Computed values

According to DFT-r2SCAN, WCoSi in Pnma has a cell volume of 148.3 Å³ and a number of atoms in the cell of 12. According to DFT-HSE06, MgHfZn₂ in Fm3̄m has a cell volume (Z = 4) of 280.5 Å³.